Q: What does r2SCAN give for Ti3V2Mn3 (Immm)?
A: The average volume per atom is 13.6 Å³/atom.

Task: estimate the r2SCAN+rVV10 result for V2P4S13(011) (P-1) (terminated by 2 S, with 2 S and S beneath).
Answer: surface LUMO depth below the bulk conduction band minimum 0.24 eV and direction-averaged surface stress (tensile positive) 0.1 N/m

Q: What does r2SCAN give for Sn5AsP4 (Immm)?
A: The interband imaginary permittivity ε″ at 3 eV is 20 and the interband imaginary permittivity ε″ at 5 eV is 3.8.

Q: What does r2SCAN give for the Sr-Pt-Zn-Ga compound SrPtZnGa2 (I-4m2)?
A: The reflectance at a wavelength of 450 nm is 46 %, the reflectance at a wavelength of 550 nm is 57 %, the reflectance at a wavelength of 633 nm is 65 % and the reflectance at a wavelength of 650 nm is 66 %.